Simulation summary

Calculations on ZrTa3C4 [Pm-3m] with r²SCAN (remark: doubtful: it includes the strain energy of another functional's geometry) yield an alloy formation enthalpy from the Fm3̄m parent compounds ZrC and TaC of -4.562 meV atom⁻¹.